{"formula": "PdNiTe4", "sg": "#10", "xc": "DFT (LDA)", "unit-cell volume (6 atoms) [Å³]": 134.5, "volume per atom [Å³]": 22.41}